formula	symmetry	theory	remark	result
monoclinic Li3Ag2AuF6	C2/m	r²SCAN+D3(BJ)-ATM	-	unit cell volume 281.5 Å³; number of atoms in the cell 24; volume per atom 11.73 Å³
Ge2Sn3	R3m	LDA	-	conventional cell volume (hexagonal axes, 30 atoms) 853.0 Å³
MgLa2Ga3	P4/mmm	PET-OMat-S (machine-learned potential)	-	volume of the conventional unit cell (6 atoms) 144.4 Å³
tetragonal Pt2Si	I4/mmm	r²SCAN+rVV10	-	volume of the conventional unit cell (Z = 2) 91.80 Å³; volume per atom 15.30 Å³
orthorhombic Mo2Si	Fddd	r2SCAN	-	unit cell volume 692.6 Å³; number of formula units Z 16
rhombohedral Rb4CrPtF12	R-3m	PET-OMat-S (machine-learned potential)	-	conventional cell volume (hexagonal axes) 1011 Å³; number of atoms in the cell 54; volume per atom 18.73 Å³
orthorhombic BaCaPb	Pnma	r²SCAN+rVV10	-	volume of the conventional unit cell (12 atoms) 458.3 Å³; volume per atom 38.19 Å³
hexagonal NiNbP2	P6_3/mmc	vdW-DF2	-	unit cell volume (8 atoms) 123.5 Å³
B1 LaTe	-	r2SCAN	-	unit-cell volume (Z = 4) 273.9 Å³
tetragonal Sr2Ir2InSi	P4mm	HSE06	-	unit cell volume 146.5 Å³; number of formula units Z 1; volume per atom 24.42 Å³
trigonal CrTiWN3	P3m1	PBEsol	doubtful	cell volume 109.8 Å³; number of atoms in the cell 12
tetragonal La2SnO	P4/nmm	r2SCAN	-	cell volume 213.3 Å³; number of formula units Z 2
tetragonal Hf2Zr2O	P4/mmm	HSE06	-	unit cell volume 92.75 Å³; number of formula units Z 1
tetragonal Hf4NiAs	P4/mcc	PBE	-	volume of the conventional unit cell (Z = 2) 224.3 Å³
orthorhombic YB2C2	Pbam	r2SCAN	-	unit cell volume (Z = 4) 210.4 Å³; volume per atom 10.52 Å³
skutterudite Co2Ge3S3	-	r2SCAN	-	unit cell volume (hexagonal axes, Z = 12) 1536 Å³
hexagonal ThCoGaH2	P-6m2	r²SCAN+rVV10	-	cell volume 64.70 Å³; number of atoms in the cell 5
cubic BaSrHfTiO6	F-43m	PBEsol	-	volume of the unit cell 527.3 Å³; number of atoms in the cell 40
tetragonal Ba2MnZn2P2O2	I4/mmm	PET-OMat-S (machine-learned potential)	-	volume of the unit cell (Z = 2) 346.7 Å³
orthorhombic Sb2S3	Pnma	LDA	-	volume of the conventional unit cell (Z = 4) 459.2 Å³
cubic Nb6PdGa	Pm-3	r2SCAN	-	unit cell volume (8 atoms) 137.7 Å³
Cu2GaBS4	I-4	PBEsol	-	volume of the conventional unit cell (Z = 2) 255.2 Å³; volume per atom 15.95 Å³
tetragonal Ti4MoAs4	I4/m	r2SCAN	-	cell volume V (18 atoms) 335.7 Å³
Mn3Ge	P63/mmc	PBEsol	-	unit-cell volume (Z = 2) 91.93 Å³
tetragonal AcMg2In2	I4/mmm	r2SCAN	-	unit cell volume (Z = 2) 279.8 Å³; volume per atom 27.98 Å³
trigonal CsPbGaCl6	P312	PBEsol	-	cell volume (9 atoms) 308.9 Å³
β-Zn2V2O7	C2/m	PBE	-	conventional cell volume (Z = 2) 288.0 Å³
trigonal In3AlB2N6	P31m	PET-OMat-S (machine-learned potential)	-	unit cell volume 137.5 Å³; number of formula units Z 1
ZrFeCoP2	I-4m2	r2SCAN	-	unit cell volume 128.0 Å³; number of atoms in the cell 10
SrMg11Ag	C2/m	r2SCAN	-	unit cell volume 621.4 Å³; number of formula units Z 2
tetragonal Ta2Rh2In	I4/mmm	PBEsol	-	cell volume 166.1 Å³; number of atoms in the cell 10
trigonal CeFe3CoGe	P3m1	r²SCAN+rVV10	-	unit cell volume 91.32 Å³; number of atoms in the cell 6